| Crystal | Space group | System | Method | Remark | Result |
|---|---|---|---|---|---|
| rutile GeO2 | P42/mnm | Al on Ge's site next to N on O's site | HSE06 hybrid DFT | Al_Ge–N_O(+3) has rearranged away from the named sites | metastable transition level above valence band (+3/+2) 1.57 eV; metastable transition level below conduction band (+3/+2) 2.17 eV |
| monoclinic IGZO (InGaZnO4) | P2/m, No. 10 | tin–vacancy complex (Sn_In–V_Zn), an ordered alloy | HSE06 hybrid DFT | the host may rearrange around Sn_In–v_Zn(+1); Sn_In–v_Zn can rearrange into a lower defect | metastable transition level above valence band (+1/0) 0.87 eV; metastable transition level below conduction band (+1/0) 2.11 eV |